{"formula": "Ga3Al3As2Sb4", "sg": "P3m1", "xc": "PBEsol", "frequency of the lowest Γ-point optical mode (negative values denote imaginary frequencies) [cm⁻¹]": 30.47}